First-principles data

* Ca3SnF2 (Cmcm): r2SCAN density-of-states mass of conduction electrons 1.5 mₑ, effective density of states for electrons at room temperature 4.5e+19 per cm³, energy separation to the next conduction band 0.22 eV, m<sub>h</sub>* 1.5 mₑ, hole DOS mass m<sub>dh</sub> 3.9 mₑ, effective density of states in the valence band at room temperature 1.9e+20 per cm³
* Cu<sub>3</sub>YPb<sub>2</sub>Ba<sub>2</sub>O<sub>8</sub> (P222<sub>1</sub>, No. 17): r2SCAN density-of-states mass of conduction electrons 1.6 mₑ, effective density of states for electrons at room temperature 5.1e+19 per cm³, energy separation to the next conduction band of the same spin 0.00 eV, m<sub>h</sub>* 1.3 mₑ, hole DOS mass m<sub>dh</sub> 3.5 mₑ, effective density of states in the valence band at room temperature 1.7e+20 per cm³
* barium hexaferrite (Fe<sub>12</sub>BaO<sub>19</sub>): r2SCAN+U density-of-states mass of conduction electrons 2.4 mₑ, effective density of states for electrons at room temperature 9.6e+19 per cm³, energy separation to the next conduction band of the same spin 0.00 eV, energy distance to the bottom of the conduction band of opposite spin 0.33 eV, m<sub>h</sub>* 3.0 mₑ, hole DOS mass m<sub>dh</sub> 3.8 mₑ
* BiScP<sub>2</sub>O<sub>8</sub> (P-3m1, No. 164): r2SCAN density-of-states mass of conduction electrons 5.8 mₑ, effective density of states for electrons at room temperature 3.5e+20 per cm³, energy separation to the next conduction band 0.52 eV, m<sub>h</sub>* 4.1 mₑ, hole DOS mass m<sub>dh</sub> 5.5 mₑ, effective density of states in the valence band at room temperature 3.3e+20 per cm³
* Ba2LaNbO6 (R-3): r2SCAN density-of-states mass of conduction electrons 2.9 mₑ, effective density of states for electrons at room temperature 1.3e+20 per cm³, energy separation to the next conduction band 0.09 eV, m<sub>h</sub>* 3.0 mₑ, hole DOS mass m<sub>dh</sub> 11 mₑ, effective density of states in the valence band at room temperature 8.9e+20 per cm³